With r2SCAN-L, we obtain for Ba2AgO3 in #71 a density of states within about 0.4 eV of the Fermi energy of 0.121 states/eV per atom.

With DFT (LDA), we obtain for Zr6SiGe5 in #5 a density of states within about 0.4 eV of the Fermi energy of 0.378 states/eV per atom.

With r2SCAN+SOC, we obtain for an antimony atom occupying an aluminum lattice site (Sb_Al) in B2 RuAl in #221 (12.5% Sb-doped) (remark: doubtful) a density of states within about 0.4 eV of the Fermi energy of 0.566 states/eV per atom.

Calculations on hexagonal NiTe with DFT (r2SCAN) yield a density of states within about 0.4 eV of the Fermi energy of 0.623 states/eV per atom and a highest Γ-point phonon frequency of the simulation cell of 193.2 cm⁻¹.

With hybrid DFT (HSE06), we obtain for the neutral scandium vacancy (V_Sc) in MgSc3O in #221 (calculated in a cell of 40 atoms) a density of states within about 0.4 eV of the Fermi energy of 0.446 states/eV per atom.

With hybrid DFT (HSE06), we obtain for LaNi2N4 in #88 a density of states within about 0.4 eV of the Fermi energy of 0.433 states/eV per atom.

With DFT (PBEsol), we obtain for an iron atom occupying a niobium lattice site (Fe_Nb) (12-fold site) in Nb3B2 in #127 (substitution level 1/18) a density of states within about 0.4 eV of the Fermi energy of 0.347 states/eV per atom, a spin polarisation in the vicinity of the Fermi level of 7.49 %, a net magnetic moment of the simulation cell (spin only) of 1.823 μ_B and a largest on-site spin moment of 1.839 μ_B.

Calculations on ZrPd6Ga in Cmmm (P4/mmm order) with hybrid DFT (HSE06) yield a density of states within about 0.4 eV of the Fermi energy of 0.210 states/eV per atom.

Calculations on Mo2RhAl9 in #149 with AM05 yield a density of states within about 0.4 eV of the Fermi energy of 0.351 states/eV per atom.

With HSEsol, we obtain for CaY2Al9 in #166 a density of states within about 0.4 eV of the Fermi energy of 0.374 states/eV per atom.

With DFT (r2SCAN), we obtain for Cd substituting for Ga (site 2 of 4) in Sr3Ga8 in C2/m (1 in 24) a density of states within about 0.4 eV of the Fermi energy of 0.367 states/eV per atom.

Calculations on Nb2VW in #123 with DFT (PBEsol) (remark: not the ground state; doubtful) yield a density of states within about 0.4 eV of the Fermi energy of 1.200 states/eV per atom.

With DFT (r2SCAN), we obtain for CoAg6Al in #123 (+2.25% (001) biaxial strain) a density of states within about 0.4 eV of the Fermi energy of 0.335 states/eV per atom and a largest on-site spin moment of 1.992 μ_B.

With DFT (PBEsol), we obtain for AuZn5 in #11 (-2.25% equibiaxial strain in (010), other strain components zero) a density of states within about 0.4 eV of the Fermi energy of 0.253 states/eV per atom, a strain energy Es of 11.22 meV per atom and a half-trace of the in-plane stress tensor (compression negative) of -5.349 GPa.

Calculations on an arsenic atom occupying a silicon lattice site (As_Si) (8-fold site) in Sr3Si5 in #157 (substitution level 1/15) with DFT (r2SCAN) yield a density of states within about 0.4 eV of the Fermi energy of 0.319 states/eV per atom.

Calculations on RuPtAl2 in #123 with DFT (PBEsol) yield a density of states within about 0.4 eV of the Fermi energy of 0.200 states/eV per atom.

Calculations on a neutral Hf vacancy (8-fold site) in Hf2Te3 in R-3 (30-atom cell) with r2SCAN+D3(BJ) yield a density of states within about 0.4 eV of the Fermi energy of 0.407 states/eV per atom.

Calculations on CoIn2 in #123 with hybrid DFT (HSE06) yield a density of states within about 0.4 eV of the Fermi energy of 0.415 states/eV per atom.

With vdW-DF2, we obtain for HfZrNb2V4Ge4 in I4mm a density of states within about 0.4 eV of the Fermi energy of 0.509 states/eV per atom.

Calculations on Pb3GeSe6 in #6 with rev-vdW-DF2 yield a density of states within about 0.4 eV of the Fermi energy of 0.357 states/eV per atom.

Calculations on Pb3Si5C6Ge2 in #156 with vdW-DF-cx yield a density of states within about 0.4 eV of the Fermi energy of 0.228 states/eV per atom.

With hybrid DFT (HSE06), we obtain for neutral cobalt on the boron site (Co_B) in MnCo3B2 in #42 (calculated in a cell of 36 atoms) a density of states within about 0.4 eV of the Fermi energy of 0.264 states/eV per atom, a spin polarisation in the vicinity of the Fermi level of -19.37 %, a net magnetic moment of the simulation cell (spin only) of 46.06 μ_B and a largest on-site spin moment of 3.282 μ_B.

With AM05, we obtain for a zinc atom occupying a cobalt lattice site (Zn_Co) (6-fold site) in Co2Al5 in #194 (substitution level 1/8) a density of states within about 0.4 eV of the Fermi energy of 0.331 states/eV per atom.

Calculations on the neutral strontium vacancy (V_Sr) in SrAgO2 in #123 (calculated in a cell of 32 atoms) with MS-B86bl yield a density of states within about 0.4 eV of the Fermi energy of 0.233 states/eV per atom.